Nd₃CoGaS₇ in P6₃
functional: r²SCAN
maximum sphere-projected spin moment m_s without 4f moments: 2.45 μB
energy of the lowest competing magnetic order relative to the lowest altermagnetic order: -3.9 meV per magnetic atom